DFT results

Within r2SCAN+U, F6FeFr2Rb in Fm-3m is found to have a Curie Weiss temperature of -1.0 K.
ordered Hf0.75Ti0.25Fe in P4/mmm was studied in DFT (r2SCAN), where its Curie Weiss temperature equals 367 K.
Within r2SCAN+U, AlF6NiPd in C2/c is found to have a Curie Weiss temperature of -20 K.
Within DFT (r2SCAN), BaCaGdO6Sb in C2/c is found to have a Curie Weiss temperature of -0.77 K.
MgFeSnF6 in C2 was studied in r2SCAN+U, where its Curie Weiss temperature equals -0.76 K.
Within DFT (r2SCAN), O5Sr2Ti2 in Cmmm is found to have a Curie Weiss temperature of 369 K.
CFeO3 in C2/c was studied in r2SCAN+U, where its Curie Weiss temperature equals -29 K. In experiments on CFeO3 (R-3c), the Curie-Weiss temperature is -14 K (susceptibility fit above TN).
BaO3V in C2221 was studied in r2SCAN+U, where its Curie Weiss temperature equals 119 K.
Within r2SCAN+U, Fe3(SO4)4·2H2O in P21/c is found to have a Curie Weiss temperature of -55 K.
PtTi5 in Cmmm was studied in DFT (r2SCAN) (remark: The state that began with all its spins parallel has lost its moments, and lies 64 meV per spin above this order in r2SCAN, which is far less than parallel spins do in the model. So its spins don't follow the model, and none of these values can be relied on), where its Curie Weiss temperature equals -328 K.
Within r2SCAN+rVV10, C20H20Cu5N6O14 in P-1 is found to have a Curie Weiss temperature of -197 K.
NiSe4V2 in C2/m was studied in DFT (r2SCAN) (remark: With all its spins parallel, the crystal lies 20 meV per spin above this order in r2SCAN, which is far more than in the model. So its spins don't follow the model, and none of these values can be relied on), where its Curie Weiss temperature equals 372 K.